Calculated properties

r²SCAN run on AgCrFO3 (space group C2/m, No. 12) finished: second-order elastic constant C44 = 5.8 GPa, second-order elastic constant C55 = 8.4 GPa, second-order elastic constant C66 = 3.8 GPa, second-order elastic constant C15 = 7.9 GPa, second-order elastic constant C25 = 0.8 GPa, second-order elastic constant C35 = 6.4 GPa
r²SCAN run on AsCoHf (space group Pnma, No. 62) finished: second-order elastic constant C11 = 303 GPa, second-order elastic constant C12 = 137 GPa, second-order elastic constant C13 = 126 GPa, second-order elastic constant C22 = 304 GPa, second-order elastic constant C23 = 146 GPa, second-order elastic constant C33 = 319 GPa
r2SCAN+rVV10 and r2SCAN run on Mg2TeSe (space group Cm) finished: second-order elastic constant C44 = 19.4 GPa, second-order elastic constant C55 = 15.9 GPa, second-order elastic constant C66 = 11.4 GPa, second-order elastic constant C15 = 2.1 GPa, second-order elastic constant C25 = 5.0 GPa, second-order elastic constant C35 = -8.1 GPa
r²SCAN run on Cu2FeO9Sr3 (space group P-3m1, No. 164) finished: second-order elastic constant C11 = 264 GPa, second-order elastic constant C12 = 103 GPa, second-order elastic constant C13 = 88.6 GPa, second-order elastic constant C33 = 247 GPa, second-order elastic constant C44 = 71.0 GPa, second-order elastic constant C14 = 10.3 GPa